DFT results

| crystal | space group | method | unit cell volume [Å³] | number of atoms in the cell |
|---|---|---|---|---|
| La6Ge2Bi | Immm | r2SCAN meta-GGA | 1148 | 36 |